With revPBE+D3(BJ), we obtain for trigonal zinc germanium nitride [P3m1, no. 156] a unit-cell volume of 47.07 Å³ and a number of atoms in the cell of 4.

With PET-OMat-S (machine-learned potential), we obtain for trigonal BaMgPH [P3m1, no. 156] a volume of the conventional unit cell (Z = 1) of 86.19 Å³ and a volume per atom of 21.55 Å³.

With PBE+D3(BJ), we obtain for tetragonal In$_2$NP [P-4m2, no. 115] a unit cell volume (4 atoms) of 80.39 Å³.

Calculations on In2GaAlO6 [P-6m2] with PET-OMat-S (machine-learned potential) yield a unit cell volume of 116.3 Å³ and a number of atoms in the cell of 10.